niobium cadmium bromide NbCdBr4 (C2/m), on the lattice of NbCdI4
functional: rVV10
lowest zone-centre optic mode frequency (negative when imaginary): 36.55 cm^-1